Calculated properties

We ran r²SCAN shifted to the HSE06 gap on FeGeOS (Pca2₁) and found that its static index of refraction (electronic only) is 2.54, its ε∞ is 6.46, its refractive index n (λ = 589 nm) is 2.86, its optical birefringence (λ → ∞) is 0.228, its birefringence (λ = 589 nm) is 0.377 and its direct optical absorption onset E_onset at 1 μm⁻¹ is 2.32 eV. When CaIr₄Sn₆ (I-42m) is calculated with DFT-r2SCAN, the elastic constant C11 is 235 GPa, the elastic constant C12 is 68.6 GPa, the elastic constant C13 is 82.1 GPa, the elastic constant C33 is 253 GPa, the elastic constant C44 is 70.4 GPa and the elastic constant C66 is 33.0 GPa. When Zr₃CoNi (C2/m) is calculated with DFT-r2SCAN, the absorption cross section per unit volume of a small sphere in water from 400 to 700 nm is 14 μm²/μm³ and the absorption cross section per unit volume of a small sphere in water from 700 to 1350 nm is 3.7 μm²/μm³. When L12 CoPt₃ (ε_biax = -3% in the (001) plane) is calculated with PET-OMat-S (machine-learned potential), the lowest zone-centre optic mode frequency (negative when imaginary) is 94.53 cm-1.